First-principles data

We ran r²SCAN on cubic FeCoGaGe (space group #216) and found that its energy above the ground-state hull is 213 meV/atom, its cohesive energy per atom is 3.98 eV per atom, its DOS at the Fermi level is 0.29 per eV per atom, its bare Sommerfeld coefficient is 2.72 mJ/(mol K²) and its density is 8.95 g/cm^3.

When UCuGe (space group P-6m2) is calculated with r²SCAN, the energy above the ground-state hull is 0.0 meV/atom, the cohesive energy per atom is 4.75 eV per atom, the DOS at the Fermi level is 0.74 per eV per atom, the bare Sommerfeld coefficient is 5.28 mJ/(mol K²), the density is 10.42 g/cm^3 and the formation enthalpy with spin-orbit coupling is -0.334 eV per atom.

When tetragonal Pt7SnP2 (space group #139) is calculated with r²SCAN, the energy above the ground-state hull is 67 meV/atom, the cohesive energy per atom is 5.36 eV per atom, the DOS at the Fermi level is 0.22 per eV per atom, the bare Sommerfeld coefficient is 5.3 mJ/(mol K²), the density is 16.25 g/cm^3 and the formation enthalpy with spin-orbit coupling is -0.340 eV per atom.

We ran PBEsol+DMFT on monoclinic Y4FeRuCo2 (space group #6) and found that its γ is 52.792 mJ/(mol K²).